PBEsol gives CaCrCoC₂ (I4̄m2, no. 119) (120° spiral magnetic order) a lattice constant a of 3.486 angstrom, a length of lattice vector c of 9.834 angstrom, a D_calc of 4.864 g/cm³ and a mean distance to the closest neighbouring atom of 2.130 angstrom.